Computed values

[r2SCAN+rVV10] orthorhombic Cs3CrSe4 (Aem2, No. 39): density of states at the Fermi energy = 0.61 per eV per atom
[DFT-LDA] trigonal Mo2Ta2S5Te3 (P3m1, No. 156): largest atomic spin magnetic moment = 0.000 μ_B
[r2SCAN+rVV10] monoclinic As2Se3 (P21/c), at 300 K: cutoff frequency for 50% of the phonon heat transport = 37 cm^-1, cutoff frequency for 90% of the phonon heat transport = 83 cm^-1
[DFT (r2SCAN)] tetragonal Ti6Al2N (110) surface (I4/mmm, No. 139): specific surface energy = 1.92 J m-2
[r2SCAN+rVV10] Rb2TeSe2 (Cmc21): pressure shift rate of the highest-frequency vibrational mode = -0.1 cm-1/GPa, mode Grüneisen parameter γ of the highest optical phonon = -0.01, minimum mode Grüneisen parameter for frequencies at or above 50 cm-1 = -0.81, bulk modulus (K) = 18 GPa
[DFT (r2SCAN)] CuAu-ordered CuAlS2: largest phonon frequency in the Brillouin zone = 506 cm^-1, maximum longitudinal phonon frequency at the Gamma point = 503 cm^-1, centroid of the phonon DOS = 252 cm^-1, Θ_D from the first moment of the phonon DOS = 483 K, widest gap in the phonon density of states = 49 cm^-1, zero-point vibrational energy = 46.8 meV per atom
[DFT (r2SCAN)] tetragonal CaMgSn6 (P4/mmm, No. 123): small-sphere absorption in water over the 400–700 nm range = 8.5 μm²/μm³, small-sphere absorption in water over the 700–1350 nm range = 1.3 μm²/μm³
[hybrid DFT (HSE06)] m-ZrO2, strontium substituting for zirconium paired with fluorine substituting for oxygen (remark: the host may rearrange around F_O–Sr_Zr(+2); the host may rearrange around F_O–Sr_Zr(+1)): charge-state transition level (2+/1+) referenced to the VBM = 0.44 eV, charge-state transition level (2+/1+) under the CBM = 4.76 eV
[DFT (r2SCAN)] cubic Ca4SiP4 (P-43n, No. 218): minimum Si–P interatomic distance = 2.25 Å, minimum Ca–P interatomic distance = 2.91 Å
[DFT (r2SCAN)] TiNiB3 (Cmcm): mean combined spin moment of each Ni atom and the polarization it induces = 0.32 μ_B
[r2SCAN+SOC] YTlGeI6 (P312): average electron effective mass = 1.01 mₑ
[r2SCAN, against HSE06's band edges] monoclinic Ca2AgTaO6 (P21/m, No. 11), zirconium substituting for tantalum: donor level below the CBM = 0.91 eV, acceptor level above the VBM = 1.00 eV, ionisation energy of the defect's deepest level with respect to the closer band edge = 0.76 eV
[r2SCAN+U+rVV10] trigonal MnNbCl6 (P-31c, No. 163): exfoliation energy (E_exf) = 11.7 meV/Å^2
[r2SCAN+rVV10] C5H3Br2N (Pnma): electron effective mass along the a axis = 2.4 mₑ, electron effective mass along b = 3.1 mₑ, electron mass parallel to the c-axis = 21 mₑ
[rev-vdW-DF2] orthorhombic WRu2Ir (Cmcm, No. 63): electronic density of states near the Fermi level (within about 0.4 eV) = 0.688 states/eV per atom
[hybrid DFT (HSE06)] tetragonal YRuRhGe2 (I-4m2, No. 119): calculated bandgap energy = 0.00 eV
[r2SCAN+rVV10] TiSi2(010) [Cmcm]/BP(110) [F-43m] interface (remark: this method failed a lab check: work of separation): ideal work of separation = 2.42 J m-2
[PET-OMAD-S (machine-learned potential)] tetragonal V4TiC4 (I4/m, No. 87): frequency of the lowest Γ-point optical mode (negative values denote imaginary frequencies) = 188.4 cm^-1
[hybrid DFT (HSE06)] monoclinic Li3NbO4 (010) surface (P2/c, No. 13), outermost layer Li, subsurface LiO2, from the bulk band edges: surface ionization potential (IP) = 7.40 eV
[r2SCAN+rVV10] BiMnSn2Se5 (Cmc21): mean atoms-in-molecules (AIM) charge on Bi = 1.12 e, mean atoms-in-molecules (AIM) charge on Mn = 1.07 e, mean atoms-in-molecules (AIM) charge on Sn = 0.91 e, mean atoms-in-molecules (AIM) charge on Se = -0.80 e
[DFT (r2SCAN)] monoclinic CaBe5P4 (P21/c, No. 14): B_0 = 87 GPa
[r2SCAN with spin–orbit coupling] CrMnIrAl (F-43m): Cr orbital magnetic moment (spin quantization axis along a) = 0.018 μ_B, Mn orbital magnetic moment (spin quantization axis along a) = 0.030 μ_B, Ir orbital magnetic moment (spin quantization axis along a) = -0.006 μ_B
[DFT (r2SCAN)] tetragonal Ti2RuB2 (P4/mbm, No. 127): formation energy = -0.96 eV per atom
[GW (G0W0@r2SCAN)] monoclinic AgMg2InSe4 (Cm, No. 8): quasi-particle pole strength at the valence band top = 0.76, QP renormalization factor Z_CBM = 0.79
[r2SCAN+U] triclinic SrNi2Co2O8 (P-1, No. 2), no spin: mean atomic volume = 12.1 Å^3/atom
[DFT (r2SCAN)] tetragonal ScVGe (P4/nmm, No. 129): V quadrupolar coupling magnitude = 1.64 MHz, highest nuclear quadrupole resonance frequency of vanadium = 0.352 MHz, electric field gradient (EFG) V_zz at germanium nuclei = -0.68 ×10²¹ V/m², asymmetry parameter of the electric field gradient at Ge = 0.00, Ge quadrupolar coupling magnitude = 3.25 MHz, highest nuclear quadrupole resonance frequency of germanium = 0.541 MHz
[DFT (r2SCAN)] orthorhombic BaZnIn4 (Cmcm, No. 63): ε″ (interband, 0.5 eV) = 128, ε″ (interband, 0.75 eV) = 75, ε″ (interband, 1 eV) = 48, ε″ (interband, 1.25 eV) = 40, ε″ (interband, 1.5 eV) = 34, ε″ (interband, 2 eV) = 20
[hybrid DFT (HSE06)] monoclinic K2CaRhO4 (P2/m, No. 10): calculated smallest direct gap = 1.34 eV
[DFT (r2SCAN)] tetragonal CaTi2Pd9 (P4/mmm, No. 123): electric field gradient (EFG) V_zz at calcium nuclei = 0.31 ×10²¹ V/m², asymmetry parameter of the electric field gradient at Ca = 0.00, Ca quadrupolar coupling magnitude = 0.303 MHz, highest nuclear quadrupole resonance frequency of calcium = 0.065 MHz, electric field gradient (EFG) V_zz at titanium nuclei = -0.16 ×10²¹ V/m², asymmetry parameter of the electric field gradient at Ti = 0.00
[r2SCAN+U] monoclinic CuNb2O6 (C2, No. 5): energy above the convex hull = 32 meV per atom, ρ = 5.74 g/cm3 [measured: CuNb2O6 (phase not stated): density = 5.6 g/cm³]
[DFT (r2SCAN)] ScTa2B6 (P6/mmm): real permittivity ε′ at 633 nm = -1.2, imaginary part of the relative permittivity at 633 nm = 17
[r2SCAN+rVV10] IOF3 (P212121), (001) surface, ending in F over F and I: specific surface energy = 0.18 J m-2